Compound	Symmetry	Method	Cell volume V [Å³]	Number of formula units Z
Pb2TiGeO6	I4mm	DFT-HSE06	263.6	2